1. Ca$_2$AsI (space group R-3m): r2SCAN + spin-orbit coupling Seebeck coefficient along a at zero doping and T = 900 K -666 μV/K, intrinsic c-axis thermopower at 900 K -961 μV/K
2. La$_4$TiO$_4$Se$_4$ (space group C2/m): r2SCAN + spin-orbit coupling (remark: The undoped crystal's own electrons and holes change the coefficient by 10 μV/K or more up to 10¹⁸ per cm³ at 600 K and up to 10¹⁹ at 900 K, and the second set's often at heavier doping and lower temperature too. Those values, of which some even have their sign reversed, hang on the gap, and on giving electrons and holes the same relaxation time. r2SCAN usually makes a gap too narrow. HSE06 gives these bands a gap of 1.42 eV) Seebeck coefficient at zero doping and T = 600 K -262 μV/K, Seebeck coefficient at zero doping and T = 900 K -223 μV/K
3. pyrite-type MgTe$_2$ (space group Pa-3): HSE06 + spin-orbit coupling Seebeck coefficient at zero doping and T = 900 K 435 μV/K
4. gamma′-GaSe (space group R-3m): HSE06 + spin-orbit coupling Seebeck coefficient along a at zero doping and T = 900 K -820 μV/K, intrinsic c-axis thermopower at 900 K 270 μV/K
5. CuInZrSe$_2$S (space group Cmcm): r2SCAN + spin-orbit coupling (remark: The undoped crystal's own electrons and holes change the coefficient by 10 μV/K or more up to 10¹⁸ per cm³ at 600 K and up to 10¹⁹ at 900 K, and the second set's often at heavier doping and lower temperature too. Those values hang on the gap, and on giving electrons and holes the same relaxation time. r2SCAN usually makes a gap too narrow. HSE06 gives these bands a gap of 0.79 eV) Seebeck coefficient along a at zero doping and T = 300 K -450 μV/K, Seebeck coefficient along a at zero doping and T = 600 K -368 μV/K, Seebeck coefficient along a at zero doping and T = 900 K -268 μV/K, Seebeck tensor component S$_{bb}$ at 300 K without doping 690 μV/K, Seebeck tensor component S$_{bb}$ at 600 K without doping 399 μV/K, Seebeck tensor component S$_{bb}$ at 900 K without doping 289 μV/K
6. Bi4SnTe7 (space group P-3m1): r2SCAN + spin-orbit coupling (remark: The undoped crystal's own electrons and holes change the coefficient by 10 μV/K or more up to 10¹⁹ per cm³ at 300 K, up to 10²⁰ at 600 K and up to 10²⁰ at 900 K, and the second set's often at heavier doping and lower temperature too. Those values, of which some even have their sign reversed, hang on the gap, and on giving electrons and holes the same relaxation time. r2SCAN usually makes a gap too narrow. HSE06 gives these bands a gap of 0.06 eV) Seebeck coefficient along a at zero doping and T = 300 K 45 μV/K
7. Ba2ZnN2 (space group I4/mmm): r2SCAN + spin-orbit coupling (remark: The undoped crystal's own electrons and holes change the coefficient by 10 μV/K or more up to 10¹⁸ per cm³ at 600 K and up to 10¹⁹ at 900 K, and the second set's often at heavier doping and lower temperature too. Those values, of which some even have their sign reversed, hang on the gap, and on giving electrons and holes the same relaxation time. r2SCAN usually makes a gap too narrow. HSE06 gives these bands a gap of 1.21 eV) Seebeck coefficient along a at zero doping and T = 600 K 171 μV/K, Seebeck coefficient along a at zero doping and T = 900 K 117 μV/K, intrinsic c-axis thermopower at 600 K -603 μV/K, intrinsic c-axis thermopower at 900 K -459 μV/K
8. SnGeS$_3$ (space group P2$_1$/c): r2SCAN + spin-orbit coupling Seebeck coefficient along the maximum-conductivity direction at zero doping and T = 900 K 554 μV/K, intrinsic thermopower along the second most conductive direction at 900 K -257 μV/K
9. Na$_2$PdF$_4$ (space group P2$_1$/c): r2SCAN + spin-orbit coupling Seebeck coefficient at zero doping and T = 900 K 835 μV/K
10. ZrP$_2$S$_6$ (space group P4$_2$/m): r2SCAN + spin-orbit coupling intrinsic c-axis thermopower at 900 K 300 μV/K
11. V2MoO8 (space group Cmm2): r2SCAN + spin-orbit coupling (remark: The undoped crystal's own electrons and holes change the coefficient by 10 μV/K or more up to 10¹⁸ per cm³ at 900 K, and the second set's often at heavier doping and lower temperature too. Those values hang on the gap, and on giving electrons and holes the same relaxation time. r2SCAN usually makes a gap too narrow. HSE06 gives these bands a gap of 2.12 eV) Seebeck coefficient at zero doping and T = 600 K -156 μV/K, Seebeck coefficient at zero doping and T = 900 K -81 μV/K
12. LuIrSi (space group Pnma): HSE06 + spin-orbit coupling Seebeck coefficient at zero doping and T = 300 K -8 μV/K, Seebeck coefficient at zero doping and T = 600 K -12 μV/K, Seebeck coefficient at zero doping and T = 900 K -13 μV/K
13. NiHf$_2$S$_4$ (space group Cm): r2SCAN + spin-orbit coupling (remark: The undoped crystal's own electrons and holes change the coefficient by 10 μV/K or more up to 10¹⁸ per cm³ at 300 K, up to 10¹⁹ at 600 K and up to 10²⁰ at 900 K, and the second set's often at heavier doping and lower temperature too. Those values, of which some even have their sign reversed, hang on the gap, and on giving electrons and holes the same relaxation time. r2SCAN usually makes a gap too narrow. HSE06 gives these bands a gap of 0.88 eV) Seebeck coefficient α without doping (third most conductive axis, T = 300 K) -212 μV/K, Seebeck coefficient α without doping (third most conductive axis, T = 600 K) -92 μV/K, Seebeck coefficient α without doping (third most conductive axis, T = 900 K) -32 μV/K
14. La3Ta2N5Se2 (space group I4/mmm): r2SCAN + spin-orbit coupling (remark: The undoped crystal's own electrons and holes change the coefficient by 10 μV/K or more up to 10¹⁹ per cm³ at 600 K and up to 10²⁰ at 900 K, and the second set's often at heavier doping and lower temperature too. Those values, of which some even have their sign reversed, hang on the gap, and on giving electrons and holes the same relaxation time. r2SCAN usually makes a gap too narrow. HSE06 gives these bands a gap of 0.72 eV) Seebeck coefficient along a at zero doping and T = 300 K -227 μV/K, Seebeck coefficient along a at zero doping and T = 600 K -156 μV/K, Seebeck coefficient along a at zero doping and T = 900 K -110 μV/K, intrinsic c-axis thermopower at 300 K 772 μV/K, intrinsic c-axis thermopower at 600 K 556 μV/K, intrinsic c-axis thermopower at 900 K 435 μV/K
15. NaSnP (space group P63mc): HSE06 + spin-orbit coupling Seebeck coefficient at zero doping and T = 600 K -190 μV/K, Seebeck coefficient at zero doping and T = 900 K -134 μV/K
16. ZnInPS (space group R3m): HSE06 + spin-orbit coupling Seebeck coefficient along a at zero doping and T = 900 K -320 μV/K, intrinsic c-axis thermopower at 900 K -924 μV/K
17. ZrS$_2$ (space group P6$_3$mc): r2SCAN + spin-orbit coupling (remark: The undoped crystal's own electrons and holes change the coefficient by 10 μV/K or more up to 10¹⁸ per cm³ at 900 K, and the second set's often at heavier doping and lower temperature too. Those values hang on the gap, and on giving electrons and holes the same relaxation time. r2SCAN usually makes a gap too narrow. HSE06 gives these bands a gap of 1.77 eV) Seebeck coefficient at zero doping and T = 600 K -115 μV/K, Seebeck coefficient at zero doping and T = 900 K -87 μV/K
18. half-Heusler YPdBi: r2SCAN + spin-orbit coupling (remark: The undoped crystal's own electrons and holes change the coefficient by 10 μV/K or more up to 10¹⁹ per cm³ at 300 K, up to 10²⁰ at 600 K and up to 10²⁰ at 900 K, and the second set's often at heavier doping and lower temperature too. Those values, of which some even have their sign reversed, hang on the gap, and on giving electrons and holes the same relaxation time. HSE06 gives these bands a gap of 0.12 eV) Seebeck coefficient at zero doping and T = 300 K 19 μV/K, Seebeck coefficient at zero doping and T = 600 K -9 μV/K, Seebeck coefficient at zero doping and T = 900 K -21 μV/K
19. Zr$_3$AlC$_2$ MAX phase (space group P6$_3$/mmc): r2SCAN + spin-orbit coupling (remark: The undoped crystal's own electrons and holes change the coefficient by 10 μV/K or more up to 10²¹ per cm³ at 300 K, up to 10²¹ at 600 K and up to 10²¹ at 900 K, and the second set's often at heavier doping and lower temperature too. Those values hang on the overlap, and on giving electrons and holes the same relaxation time. r2SCAN can close a real gap. HSE06 gives these bands no gap) Seebeck coefficient along a at zero doping and T = 300 K 8 μV/K, Seebeck coefficient along a at zero doping and T = 600 K 14 μV/K, Seebeck coefficient along a at zero doping and T = 900 K 17 μV/K
20. BaLaCuS$_3$ (space group Pnma): r2SCAN + spin-orbit coupling (remark: The undoped crystal's own electrons and holes change the coefficient by 10 μV/K or more up to 10¹⁸ per cm³ at 900 K, and the second set's often at heavier doping and lower temperature too. Those values hang on the gap, and on giving electrons and holes the same relaxation time. r2SCAN usually makes a gap too narrow) Seebeck coefficient at zero doping and T = 900 K -536 μV/K
21. Ge$_5$SeS$_4$ (space group C2/m): HSE06 + spin-orbit coupling Seebeck coefficient at zero doping and T = 300 K 137 μV/K, Seebeck coefficient at zero doping and T = 600 K 89 μV/K, Seebeck coefficient at zero doping and T = 900 K 68 μV/K
22. Sr$_5$As$_2$P$_6$ (space group C2/m): r2SCAN + spin-orbit coupling (remark: The undoped crystal's own electrons and holes change the coefficient by 10 μV/K or more up to 10¹⁸ per cm³ at 900 K, and the second set's often at heavier doping and lower temperature too. Those values hang on the gap, and on giving electrons and holes the same relaxation time. r2SCAN usually makes a gap too narrow. HSE06 gives these bands a gap of 1.70 eV) Seebeck coefficient at zero doping and T = 900 K -305 μV/K
23. SrPdPt2O6 (space group Cmmm): HSE06 + spin-orbit coupling Seebeck coefficient along a at zero doping and T = 900 K -182 μV/K, Seebeck tensor component S$_{bb}$ at 900 K without doping -734 μV/K, intrinsic c-axis thermopower at 900 K 248 μV/K
24. Er$_2$NiAs$_2$ (space group P6$_3$/mmc): hybrid DFT (HSE06) Seebeck coefficient along a at zero doping and T = 300 K -9 μV/K, Seebeck coefficient along a at zero doping and T = 600 K -17 μV/K, Seebeck coefficient along a at zero doping and T = 900 K -21 μV/K, intrinsic c-axis thermopower at 300 K -14 μV/K, intrinsic c-axis thermopower at 600 K -32 μV/K, intrinsic c-axis thermopower at 900 K -51 μV/K